DFT results

PBEsol+DMFT gives Ru3GaC (Pm-3m, #221) a Sommerfeld parameter γ of 19.275 mJ/(mol K²).

r²SCAN predicts that Fe3SnGe (R-3m) has a constant-volume heat capacity (Cv, 50 K) of 29.5 J/(mol K), a constant-volume heat capacity (Cv, 100 K) of 75.5 J/(mol K), a constant-volume heat capacity (Cv, 200 K) of 108.5 J/(mol K), a constant-volume heat capacity (Cv, 298 K) of 117.0 J/(mol K), a constant-volume heat capacity (Cv, 600 K) of 122.5 J/(mol K) and a constant-volume heat capacity (Cv, 1000 K) of 124.0 J/(mol K).